Computed values

formula; space group; method; birefringence Δn calculated with HSE06; n (HSE06)
C4O4RbTl; Cm, no. 8; HSE06, on the structure from r2SCAN, of the electrons alone, at long wavelengths; 0.346; 1.756